formula & space group & functional & result \\
\hline
In1 Li2 Pt1 & F-43m, #216 & DFT-r2SCAN & conventional cell volume 253.3 Å³; number of atoms in the cell 16; volume per atom 15.83 Å³ \\
TiNi2Sn & Fm-3m & DFT-PBEsol & conventional cell volume (Z = 4) 220.3 Å³ \\
ZnAl3GeN5 & C2221 & DFT-r2SCAN & conventional cell volume 430.4 Å³; number of atoms in the cell 40 \\
ThTiCl8 & C2 & r2SCAN+rVV10 & conventional cell volume (20 atoms) 564.0 Å³ \\
Re1 S1 Te3 Ti1 & P3m1, #156 & DFT (LDA) & conventional cell volume 139.5 Å³; number of atoms in the cell 6 \\
rocksalt stannous telluride & - & PET-MAD-S 1.6 (machine-learned potential) & conventional cell volume 260.5 Å³; number of formula units Z 4 \\
titanium(IV) oxide (TiO2) & P6_222, #180 & rigid-ion Morse (force field) & conventional cell volume 172.7 Å³; number of atoms in the cell 9 \\
As2 La4 Ni4 P1 Sb1 & Imm2, #44 & MACE-MPA-0 (machine-learned potential) & conventional cell volume 506.4 Å³; number of formula units Z 2 \\
YAuS2 & R-3m & DFT-PBEsol & conventional cell volume (hexagonal axes) 311.7 Å³; number of formula units Z 3 \\
Ir2Sn3 & C2/c & DFT-PBEsol & conventional cell volume (20 atoms) 427.0 Å³; volume per atom 21.35 Å³ \\
hollandite KTi4O8 & - & DFT-r2SCAN & conventional cell volume (26 atoms) 304.7 Å³ \\
Mo1 Ni4 V1 & Pmmn, #59 & DFT (LDA) & conventional cell volume (Z = 2) 133.4 Å³ \\